Calculated properties

r2SCAN+U+rVV10 gives TcMnBr6 in P-31m, no. 162 an E_form of -0.8 eV per atom.
hybrid DFT (HSE06) predicts that CrSnO2 in P63/mmc has an E_form of -1.7 eV per atom.
DFT (r2SCAN) gives GaAl3N3P in Cm, no. 8 an E_form of -1.0 eV per atom.
DFT (r2SCAN) gives ZnTiN2 in Pmc21 (no spin) an E_form of -1.1 eV per atom.
r2SCAN+rVV10 gives Ca2(O2)Br3 in C2/m an E_form of -1.9 eV per atom.
DFT (r2SCAN) predicts that IrZr in Cmcm, no. 63 has an E_form of -1.0 eV per atom.
DFT (r2SCAN) predicts that FeCoMn4 in P21/m (remark: doubtful) has an E_form of 0.1 eV per atom.
DFT (r2SCAN) predicts that Heusler SnPd2Dy has an E_form of -0.9 eV per atom.
r2SCAN+rVV10 gives cinnabar-type HgSe in P3221, no. 154 an E_form of -0.3 eV per atom. As measured, HgSe (cubic, F-43m) has a formation enthalpy of -59 kJ/mol.
DFT (r2SCAN) predicts that YPb2SbO6 in C2/c, no. 15 has an E_form of -2.1 eV per atom.
DFT (r2SCAN) gives Ti5HfC4 in C2/m, no. 12 an E_form of -0.8 eV per atom.
BEEF-vdW gives IrMoNbTi in F-43m, no. 216 an E_form of -0.5 eV per atom.
hybrid DFT (HSE06) gives Zn2CuMg in I-4m2, no. 119 (remark: doubtful: it includes the strain energy of another functional's geometry) an E_form of -0.1 eV per atom.
DFT (r2SCAN) predicts that Cu2PtRuO5 in P-1 has an E_form of -0.7 eV per atom.
SevenNet-l3i5 (machine-learned potential) gives Ir2Nb5Ta in P-4m2, no. 115 an E_form of -0.4 eV per atom.
DFT (r2SCAN) predicts that Cu7Sc2 in R-3m, no. 166 has an E_form of -0.2 eV per atom.
r2SCAN+U gives Y2NiTiO6 in P21/c an E_form of -3.3 eV per atom.
r2SCAN+rVV10 gives In3AgAs2Te2 in P-4m2, no. 115 an E_form of -0.3 eV per atom.
DFT (r2SCAN) gives Al3PdCa in P21/m, no. 11 an E_form of -0.6 eV per atom.
PET-MAD-S 1.6 (machine-learned potential) predicts that CaSc2Pt3 in P4/mmm has an E_form of -1.2 eV per atom.
SCAN gives SrRuFeP2 in I-4m2 an E_form of -0.9 eV per atom.
r2SCAN+rVV10 predicts that SnAlAsO4 in P21/c, no. 14 has an E_form of -2.0 eV per atom.
TM gives NbTiZrN3 in Imm2, no. 44 an E_form of -1.6 eV per atom.
LAK gives ZnCs2Ge3Te8 in P212121, no. 19 an E_form of -0.5 eV per atom.
PET-OMat-S (machine-learned potential) gives Sn2Zn4La3 in C2/m, no. 12 an E_form of -0.6 eV per atom.
r2SCAN+rVV10 gives Sc7In3S12 in P-1 an E_form of -1.8 eV per atom.
MS2 gives rock-salt YN in Fm-3m, no. 225 an E_form of -1.9 eV per atom. Measurements on it find a formation enthalpy of -301 kJ/mol (298 K).
DFT (r2SCAN) predicts that TcFe3O8 in C2, no. 5 has an E_form of -1.4 eV per atom.
DFT (r2SCAN) gives InAu5Ba in I-4m2, no. 119 an E_form of -0.5 eV per atom.
DFT (PBEsol) gives PbHgCu2Te4 in I-42m, no. 121 an E_form of -0.1 eV per atom.
DFT (r2SCAN) predicts that PdSrF5 in C2/c, no. 15 has an E_form of -2.7 eV per atom.
DFT (r2SCAN) predicts that Sc3GaN4 in P3m1 has an E_form of -1.8 eV per atom.